Task: estimate the DFT (r2SCAN) result for Sr3Au4In2 intermetallic in C2/m.
Answer: bulk modulus 53 GPa

Q: What does DFT (r2SCAN) give for Ni12Al3Sn intermetallic in P4/mmm?
A: The states at Fermi level with spin-orbit coupling is 0.57 per eV per atom.

Task: estimate the DFT-PBEsol result for AgPbP in R3m.
Answer: lowest optical phonon at the zone centre (negative if imaginary) 43.68 cm⁻¹

Q: What does DFT (r2SCAN) give for the sodium tantalum tungsten nitride NaTaWN4 in P21?
A: The formation energy is -0.8 eV per atom.

Q: What does DFT (r2SCAN) give for Sc8Co2Bi intermetallic in C2/m?
A: The states at the Fermi level is 0.75 per eV per atom.

Task: estimate the DFT (r2SCAN) result for Fe3Al in Fm-3m (+3.6% biaxial strain in the (111) plane).
Answer: lowest optical phonon at the zone centre (negative if imaginary) 174.7 cm⁻¹

Q: What does DFT (r2SCAN) give for Nb3V8Mo intermetallic in P3m1?
A: The field gradient Vzz (Mo) is 1.23 ×10²¹ V/m², the field gradient's asymmetry (Mo) is 0.00, the quadrupole coupling size (Mo) is 0.653 MHz and the highest NQR line (Mo) is 0.196 MHz.

Q: What does r²SCAN+U with the gap of HSE06, with independent particles give for ferberite (FeWO4) in P2/c?
A: The film's extinction coefficient k at 365 nm is 0.12 and the film's refractive index n at 365 nm is 2.65.